Within DFT-HSE06, Rb2Li2SnO4 (C2/m) is found to have a cell volume V of 245.0 Å³ and a number of atoms in the cell of 18. Within PET-MAD-S 1.6 (machine-learned potential), In2Ga3AuSb6 (P3m1) is found to have a unit cell volume (Z = 1) of 370.4 Å³. GaPSe3 (R-3) was studied in DFT (LDA), where its cell volume V (hexagonal axes, Z = 6) equals 673.0 Å³ and its volume per atom equals 22.43 Å³. Within EAM (force field), ZrTiPt₂Pd₄ (P4/mmm) is found to have a conventional cell volume of 130.8 Å³ and a number of atoms in the cell of 8.